the study of a defect (r2SCAN, against HSE06's band edges) predicts that v_O in Lu3Ga5O12 garnet has an O vacancy formation energy under O-poor conditions with the Fermi level at mid-gap of 0.82 eV.